When tetragonal Ba₂ZnAl₇ (P4̄m2) is calculated with OFR2, the conventional cell volume (10 atoms) is 228.5 Å³ and the volume per atom is 22.85 Å³.
We ran DFT-PBEsol on GaAl3P2As2 (Pmm2) and found that its conventional cell volume is 172.4 Å³, its number of formula units Z is 1 and its volume per atom is 21.55 Å³.